Simulation summary

crystal, space group, case, theory, result
Zr2(AsO4)2(SO4), Pc, -, the Bethe-Salpeter equation (on r2SCAN's bands), binding energy of the lowest singlet exciton by the Bethe-Salpeter equation 1.500 eV; height of the lowest singlet exciton above the lowest triplet 143.6 meV; separation of the lowest singlet from the first that isn't dark 21 meV
LiNO3, R-3c, -, r2SCAN meta-GGA, "rms displacement at 298 K (Li, c) 0.146 Å; rms displacement at 298 K (Li, perpendicular to c) 0.127 Å; rms displacement at 298 K (N, c) 0.096 Å; rms displacement at 298 K (N, perpendicular to c) 0.090 Å; rms displacement at 298 K (O, c) 0.126 Å; rms displacement at 298 K (O, perpendicular to c) 0.101 Å"
orthorhombic BiVO4 (010) covered by tetragonal TiGa3 (112), -, -, r2SCAN+rVV10, shortest distance across 1.95 Å; interface dipole -0.72 eV
Ba2SrIn2O6, I4/mmm, -, r2SCAN meta-GGA, "electrons per atom (filled shells, Ba 5p) 5.9; band centre from the valence band top (filled shells, Ba 5p) -11.18 eV; electrons per atom (filled shells, In 5s) 0.6; band centre from the valence band top (filled shells, In 5s) -5.01 eV; electrons per atom (filled shells, In 5p) 0.8; band centre from the valence band top (filled shells, In 5p) -2.87 eV"
paralstonite barium calcium carbonate, -, "hydrogen at an interstitial site, at the allowed chemical potentials that minimize its formation energy", r2SCAN with HSE06 band edges, formation energy with Fermi level in mid gap 1.93 eV
FeCo2B4, Immm, -, HISS, calculated band gap 0.0 eV
Zn4ZrTiO8, C2/m, -, r2SCAN meta-GGA, elastic constant (C11) 265 GPa; elastic constant (C12) 126 GPa; elastic constant (C13) 121 GPa; elastic constant (C22) 244 GPa; elastic constant (C23) 109 GPa; elastic constant (C33) 302 GPa
Ti2Si, I4/mcm, in the unit cell of V2Si, r2SCAN meta-GGA, density of states within about 0.2 eV of the Fermi level 0.420 states/eV per atom